r2SCAN predicts that rhombohedral RbScTe2 (space group R-3m, No. 166) (+0.5% uniaxial strain along [1-100]) has a static dielectric constant κ of 14.
r2SCAN+U and HSE06 gives Cr2WF8 (space group P-1) a static dielectric constant κ of 8.
r2SCAN+U+rVV10 and HSE06 predicts that double perovskite cesium sodium iron chloride has a static dielectric constant κ of 7.
PBEsol gives chalcopyrite CuBSe2 (space group I-42d, No. 122) (-3% uniaxial strain along [110]) a static dielectric constant κ of 11.